Crystal & Symmetry & System & Method & Remark & Result \\
\hline
OsIr2 & Cmcm & (001) surface & RPBE & - & E_ads(N) from RPBE -0.30 eV; E_ads(O) from RPBE 0.62 eV; RPBE adsorption energy difference E_ads(N) − E_ads(O) -0.92 eV \\
orthorhombic C3Nb2Zr & Immm & - & RPBE & - & E_ads(N) from RPBE 0.13 eV \\
orthorhombic BiCa4In & Pmc2_1 & (010) slab & RPBE & relaxed again to a volume 8% larger than its try's & E_ads(N) from RPBE -0.53 eV \\